Simulation summary

At the r2SCAN level, Ho(OH)S (P21/m) shows an enthalpy of formation of -2.30 eV/atom. According to r2SCAN, intermetallic Mg4Au3Ga (P4/mmm) (remark: metallic, and in good metals electrons carry most of the heat) has a B/G of 2.81, a longitudinal speed of sound of 3.63 km/s, a sound velocity v_T (shear mode) of 1.78 km/s, an average acoustic velocity of 2.00 km/s, a characteristic Debye temperature Θ of 228 K and an amorphous limit of the lattice thermal conductivity of 0.59 W/(m·K). At the PBE0 level, a germanium vacancy neighboring a hydrogen interstitial defect in α-quartz germanium dioxide (P3121) (remark: v_Ge–H_i can rearrange into a lower defect; v_Ge can rearrange into a lower defect) shows a binding energy of the complex (V_Ge′ + H_i^{•} ⇌ (V_Ge–H_i)^{×}, positive if bound) of 2.95 eV and a binding energy of the complex (V_Ge′′ + H_i^{•} ⇌ (V_Ge–H_i)′, positive if bound) of 3.25 eV. At the r2SCAN+SOC level, hole transport in laurionite-type lead hydroxybromide shows a maximum power factor divided by relaxation time at 300 K of 13 ×10¹⁰ W/(m K² s), a maximum power factor divided by relaxation time at 600 K of 23 ×10¹⁰ W/(m K² s) and a maximum power factor divided by relaxation time at 900 K of 29 ×10¹⁰ W/(m K² s). At the r2SCAN level, intermetallic La2Mg4RuAg (Amm2) shows a reflectance at 450 nm of 54 %, a reflectance at 550 nm of 57 %, a reflectance at 633 nm of 60 % and a reflectance at 650 nm of 60 %. According to r2SCAN, the (001) face of chromium thorium sulfide CrThS3 (Pnma) (outermost layer Th, subsurface 2 S and, on the other side, outermost layer S, subsurface 2 Cr) has a surface energy averaged over both terminations of 0.88 J/m² and a half the trace of the mean surface stress tensor (tensile positive) of 0.0 N/m. At the r2SCAN+rVV10 level, NbIr(101) [P4/mmm]/Y4C5(010) [Pbam] shows a separation work of 3.41 J/m², a minimum interfacial distance of 2.03 Å and a work function difference (film minus the substrate) of 1.41 eV. According to r2SCAN+U shifted to the HSE06 gap, the potassium thallium uranium chloride KTl2UCl6 (C2/m) has a calculated energy difference ΔE (absorption onset minus band gap) of 0.82 eV, a direct absorption edge (α = 10 μm⁻¹) of 5.74 eV, a direct absorption coefficient at 589 nm of 0.030 per μm and an ideal solar cell efficiency for a 0.5 μm thick absorber with direct absorption only of 7.0 %. At the r2SCAN level, C40 TaSi2 (P6222) (at 300 K) (remark: metallic, and in good metals electrons carry most of the heat; the lattice part leaves out scattering by electrons, so may be too high) shows a carrier thermal conductivity at 300 K according to the Wiedemann–Franz law of 25 W/(m·K), a lattice thermal conductivity of 19 W/(m·K), a phonon thermal conductivity of the isotopically pure crystal of 19 W/(m·K), a κ_lat (grain size 100 nm) of 8.3 W/(m·K), a lattice thermal diffusivity of 7.6 mm²/s, a volumetric heat capacity at constant volume of 2.50 MJ/(m³ K) and an anharmonic phonon linewidth as a percentage of phonon frequency (weighted by heat capacity) of 0.54. Measurements on it find a thermal conductivity of 22 W/(m K) (298 K). At the r2SCAN+rVV10 level, CsAsP2Se7 (C2) shows a cesium 5p occupation number per atom of 6.0, an occupied Cs 5p band centre relative to the VBM of -7.92 eV, an arsenic 4s occupation number per atom of 2.0, an occupied As 4s band centre relative to the VBM of -9.70 eV, an arsenic 4p occupation number per atom of 2.6 and a phosphorus 3p occupation number per atom of 3.0. At the r2SCAN+U level, Bi2Ga2Al2O9 (Pbam) shows a volume per atom of 12.6 A^3/atom. At the PET-OMat-S (machine-learned potential) level, zinc oxide (P3m1) ((0001) in-plane biaxial strain of +2.4%) shows a lowest optical phonon frequency at Γ (imaginary shown as negative) of 60.22 cm⁻¹.